DFT results

HSE06 predicts that vacancy-mediated Ca diffusion on the Zn sublattice in ZnS (space group F-43m) (zinc-blende, -2 charge state) (remark: The r2SCAN search in 216 sites also met a path whose top is at only about 1.3 eV) has a migration barrier (in all three dimensions) of 1.60 eV.